1. MgFe2B4 (space group Immm): DFT-r2SCAN main component Vzz of the EFG tensor at Mg 0.14 ×10²¹ V/m², Mg quadrupolar asymmetry parameter ηQ 0.04, absolute value of eQV_zz/h at the magnesium nucleus 0.660 MHz, maximum magnesium nuclear quadrupole resonance (NQR) frequency 0.198 MHz, main component Vzz of the EFG tensor at Fe -5.67 ×10²¹ V/m², Fe quadrupolar asymmetry parameter ηQ 0.89
2. CsSnSbS3 (space group No. 11): r2SCAN+rVV10 main component Vzz of the EFG tensor at Sb -29.2 ×10²¹ V/m², Sb quadrupolar asymmetry parameter ηQ 0.01, absolute value of eQV_zz/h at the antimony nucleus 383 MHz, maximum antimony nuclear quadrupole resonance (NQR) frequency 115 MHz
3. Sr2CaCl6 (space group P42/mnm): r2SCAN+rVV10 main component Vzz of the EFG tensor at Sr 2.49 ×10²¹ V/m², Sr quadrupolar asymmetry parameter ηQ 0.48, absolute value of eQV_zz/h at the strontium nucleus 18.4 MHz, maximum strontium nuclear quadrupole resonance (NQR) frequency 3.01 MHz, main component Vzz of the EFG tensor at Ca -0.76 ×10²¹ V/m², Ca quadrupolar asymmetry parameter ηQ 1
4. MnIrPt6 (space group C2/m): DFT-r2SCAN main component Vzz of the EFG tensor at Mn -0.11 ×10²¹ V/m², absolute value of eQV_zz/h at the manganese nucleus 0.877 MHz, maximum manganese nuclear quadrupole resonance (NQR) frequency 0.254 MHz
5. Th2Cu (space group I4/mcm): DFT-r2SCAN main component Vzz of the EFG tensor at Th -41.8 ×10²¹ V/m², Th quadrupolar asymmetry parameter ηQ 0.08, absolute value of eQV_zz/h at the thorium nucleus 3140 MHz, maximum thorium nuclear quadrupole resonance (NQR) frequency 941 MHz, main component Vzz of the EFG tensor at Cu -0.39 ×10²¹ V/m², Cu quadrupolar asymmetry parameter ηQ 0.00
6. Ba6RhPdAu2 (space group R3): DFT-r2SCAN main component Vzz of the EFG tensor at Pd -0.38 ×10²¹ V/m², Pd quadrupolar asymmetry parameter ηQ 0.00, absolute value of eQV_zz/h at the palladium nucleus 6.13 MHz, maximum palladium nuclear quadrupole resonance (NQR) frequency 1.84 MHz
7. Ba2RuNbO6 (space group Fm-3m): DFT-r2SCAN main component Vzz of the EFG tensor at Ba 0.00 ×10²¹ V/m², main component Vzz of the EFG tensor at Ru 0.00 ×10²¹ V/m², main component Vzz of the EFG tensor at Nb 0.00 ×10²¹ V/m², main component Vzz of the EFG tensor at O 5.64 ×10²¹ V/m², O quadrupolar asymmetry parameter ηQ 0.00, absolute value of eQV_zz/h at the oxygen nucleus 3.49 MHz
8. AgMgCrF6 (space group No. 163): r2SCAN+U main component Vzz of the EFG tensor at Ag -1.91 ×10²¹ V/m², Ag quadrupolar asymmetry parameter ηQ 0.00, main component Vzz of the EFG tensor at Mg 0.67 ×10²¹ V/m², Mg quadrupolar asymmetry parameter ηQ 0.00, absolute value of eQV_zz/h at the magnesium nucleus 3.22 MHz, maximum magnesium nuclear quadrupole resonance (NQR) frequency 0.965 MHz
9. C32H30N6O6V2 (space group No. 2): r2SCAN+rVV10 main component Vzz of the EFG tensor at V -7.59 ×10²¹ V/m², V quadrupolar asymmetry parameter ηQ 0.91, absolute value of eQV_zz/h at the vanadium nucleus 9.55 MHz, maximum vanadium nuclear quadrupole resonance (NQR) frequency 1.86 MHz
10. La2Ni3RhAs4 (space group No. 115): DFT-r2SCAN main component Vzz of the EFG tensor at La 1.34 ×10²¹ V/m², La quadrupolar asymmetry parameter ηQ 0.29, absolute value of eQV_zz/h at the lanthanum nucleus 6.68 MHz, maximum lanthanum nuclear quadrupole resonance (NQR) frequency 1.42 MHz, main component Vzz of the EFG tensor at Rh -4.64 ×10²¹ V/m², Rh quadrupolar asymmetry parameter ηQ 0.00
11. LiLuCu2F8 (space group No. 97): r2SCAN+U main component Vzz of the EFG tensor at F 7.39 ×10²¹ V/m², F quadrupolar asymmetry parameter ηQ 0.47
12. Sr2MnMoO6 (space group I4/m): r2SCAN+U main component Vzz of the EFG tensor at Sr -5.89 ×10²¹ V/m², Sr quadrupolar asymmetry parameter ηQ 0.01, absolute value of eQV_zz/h at the strontium nucleus 43.5 MHz, maximum strontium nuclear quadrupole resonance (NQR) frequency 7.25 MHz, main component Vzz of the EFG tensor at Mn -1.67 ×10²¹ V/m², Mn quadrupolar asymmetry parameter ηQ 0.95
13. Rh2VIn (space group No. 123): DFT-r2SCAN main component Vzz of the EFG tensor at Rh 1.99 ×10²¹ V/m², Rh quadrupolar asymmetry parameter ηQ 0.88, main component Vzz of the EFG tensor at V 1.64 ×10²¹ V/m², V quadrupolar asymmetry parameter ηQ 0.76, absolute value of eQV_zz/h at the vanadium nucleus 2.07 MHz, maximum vanadium nuclear quadrupole resonance (NQR) frequency 0.416 MHz
14. CsTlF3 (space group No. 225): DFT-r2SCAN main component Vzz of the EFG tensor at Cs 0.00 ×10²¹ V/m², main component Vzz of the EFG tensor at F 9.38 ×10²¹ V/m², F quadrupolar asymmetry parameter ηQ 0.00
15. K2MnZr2Te6 (space group No. 12): r2SCAN+rVV10 main component Vzz of the EFG tensor at K -1.14 ×10²¹ V/m², K quadrupolar asymmetry parameter ηQ 0.11, absolute value of eQV_zz/h at the potassium nucleus 1.66 MHz, maximum potassium nuclear quadrupole resonance (NQR) frequency 0.831 MHz, main component Vzz of the EFG tensor at Mn -0.58 ×10²¹ V/m², Mn quadrupolar asymmetry parameter ηQ 0.11
16. ordered Ga1.5Al0.5O3 (space group No. 2): DFT-r2SCAN main component Vzz of the EFG tensor at Al 0.73 ×10²¹ V/m², Al quadrupolar asymmetry parameter ηQ 0.27, absolute value of eQV_zz/h at the aluminum nucleus 2.60 MHz, maximum aluminum nuclear quadrupole resonance (NQR) frequency 0.768 MHz
17. YHfPt (space group P4/nmm): DFT-r2SCAN main component Vzz of the EFG tensor at Y -2.63 ×10²¹ V/m², Y quadrupolar asymmetry parameter ηQ 0.00, Hf quadrupolar asymmetry parameter ηQ 0.00
18. RbLi2CuSe2 (space group No. 139): r2SCAN+rVV10 main component Vzz of the EFG tensor at Rb 1.00 ×10²¹ V/m², Rb quadrupolar asymmetry parameter ηQ 0.00, absolute value of eQV_zz/h at the rubidium nucleus 3.24 MHz, maximum rubidium nuclear quadrupole resonance (NQR) frequency 1.62 MHz, main component Vzz of the EFG tensor at Li 0.046 ×10²¹ V/m², Li quadrupolar asymmetry parameter ηQ 0.00
19. FeTi3Sb2(PO4)6 (space group No. 146): r2SCAN+U main component Vzz of the EFG tensor at Fe -15.7 ×10²¹ V/m², Fe quadrupolar asymmetry parameter ηQ 0.00
20. Sm2(CN2)NCl (space group No. 65): DFT-r2SCAN main component Vzz of the EFG tensor at C -4.08 ×10²¹ V/m², C quadrupolar asymmetry parameter ηQ 0.05, main component Vzz of the EFG tensor at Cl 1.85 ×10²¹ V/m², Cl quadrupolar asymmetry parameter ηQ 0.32, absolute value of eQV_zz/h at the chlorine nucleus 3.65 MHz, maximum chlorine nuclear quadrupole resonance (NQR) frequency 1.85 MHz
21. La2Au3As3 (space group P63/mcm): r2SCAN+rVV10 main component Vzz of the EFG tensor at La 0.52 ×10²¹ V/m², La quadrupolar asymmetry parameter ηQ 0.00, absolute value of eQV_zz/h at the lanthanum nucleus 2.58 MHz, maximum lanthanum nuclear quadrupole resonance (NQR) frequency 0.553 MHz, main component Vzz of the EFG tensor at As -16.7 ×10²¹ V/m², As quadrupolar asymmetry parameter ηQ 0.67
22. CsFeInH6 (space group No. 149): DFT-r2SCAN main component Vzz of the EFG tensor at In 25.7 ×10²¹ V/m², In quadrupolar asymmetry parameter ηQ 0.00, absolute value of eQV_zz/h at the indium nucleus 480 MHz, maximum indium nuclear quadrupole resonance (NQR) frequency 79.9 MHz, main component Vzz of the EFG tensor at H 1.04 ×10²¹ V/m², H quadrupolar asymmetry parameter ηQ 0.38
23. Sr2LaRuO6 (space group No. 12): DFT-r2SCAN main component Vzz of the EFG tensor at Sr -4.52 ×10²¹ V/m², Sr quadrupolar asymmetry parameter ηQ 0.84, absolute value of eQV_zz/h at the strontium nucleus 33.3 MHz, maximum strontium nuclear quadrupole resonance (NQR) frequency 5.22 MHz, main component Vzz of the EFG tensor at La -9.32 ×10²¹ V/m², La quadrupolar asymmetry parameter ηQ 0.09
24. Sr2Au5Ga4 (space group No. 69): DFT-r2SCAN main component Vzz of the EFG tensor at Sr 2.94 ×10²¹ V/m², Sr quadrupolar asymmetry parameter ηQ 0.78, absolute value of eQV_zz/h at the strontium nucleus 21.7 MHz, maximum strontium nuclear quadrupole resonance (NQR) frequency 3.43 MHz, main component Vzz of the EFG tensor at Ga -6.46 ×10²¹ V/m², Ga quadrupolar asymmetry parameter ηQ 0.81
25. cuprorivaite (CaCuSi4O10): r2SCAN+U main component Vzz of the EFG tensor at Ca 0.56 ×10²¹ V/m², Ca quadrupolar asymmetry parameter ηQ 0.00, absolute value of eQV_zz/h at the calcium nucleus 0.549 MHz, maximum calcium nuclear quadrupole resonance (NQR) frequency 0.118 MHz, main component Vzz of the EFG tensor at Cu -8.27 ×10²¹ V/m², Cu quadrupolar asymmetry parameter ηQ 0.00
26. Au3GaBi2 (space group No. 44): DFT-r2SCAN main component Vzz of the EFG tensor at Ga -2.51 ×10²¹ V/m², Ga quadrupolar asymmetry parameter ηQ 0.76, absolute value of eQV_zz/h at the gallium nucleus 10.4 MHz, maximum gallium nuclear quadrupole resonance (NQR) frequency 5.66 MHz, main component Vzz of the EFG tensor at Bi 14.2 ×10²¹ V/m², Bi quadrupolar asymmetry parameter ηQ 0.09
27. KBePuSe3 (space group P21/m): r2SCAN+rVV10 main component Vzz of the EFG tensor at K -0.96 ×10²¹ V/m², K quadrupolar asymmetry parameter ηQ 0.78, absolute value of eQV_zz/h at the potassium nucleus 1.41 MHz, maximum potassium nuclear quadrupole resonance (NQR) frequency 0.772 MHz, main component Vzz of the EFG tensor at Be -0.29 ×10²¹ V/m², Be quadrupolar asymmetry parameter ηQ 0.28
28. ScCl5 (space group P2/m): r2SCAN+rVV10 main component Vzz of the EFG tensor at Sc 1.52 ×10²¹ V/m², Sc quadrupolar asymmetry parameter ηQ 0.94, absolute value of eQV_zz/h at the scandium nucleus 8.08 MHz, maximum scandium nuclear quadrupole resonance (NQR) frequency 1.57 MHz
29. Ba4Se3Br (space group No. 139): r2SCAN+rVV10 main component Vzz of the EFG tensor at Br -0.52 ×10²¹ V/m², Br quadrupolar asymmetry parameter ηQ 0.00, absolute value of eQV_zz/h at the bromine nucleus 3.87 MHz, maximum bromine nuclear quadrupole resonance (NQR) frequency 1.94 MHz
30. C8H11N3O3S (space group No. 2): r2SCAN+rVV10 main component Vzz of the EFG tensor at S 2.58 ×10²¹ V/m², S quadrupolar asymmetry parameter ηQ 0.45, absolute value of eQV_zz/h at the sulfur nucleus 4.34 MHz, maximum sulfur nuclear quadrupole resonance (NQR) frequency 2.24 MHz
31. AcPdSbH (space group No. 156): DFT-r2SCAN main component Vzz of the EFG tensor at Sb -9.59 ×10²¹ V/m², Sb quadrupolar asymmetry parameter ηQ 0.00, absolute value of eQV_zz/h at the antimony nucleus 126 MHz, maximum antimony nuclear quadrupole resonance (NQR) frequency 37.8 MHz, main component Vzz of the EFG tensor at H 0.34 ×10²¹ V/m², H quadrupolar asymmetry parameter ηQ 0.00
32. Na4Y3CrS8 (space group No. 166): DFT-r2SCAN main component Vzz of the EFG tensor at Y 3.15 ×10²¹ V/m², Y quadrupolar asymmetry parameter ηQ 0.27, main component Vzz of the EFG tensor at Cr -0.60 ×10²¹ V/m², Cr quadrupolar asymmetry parameter ηQ 0.00, absolute value of eQV_zz/h at the chromium nucleus 2.17 MHz, maximum chromium nuclear quadrupole resonance (NQR) frequency 1.08 MHz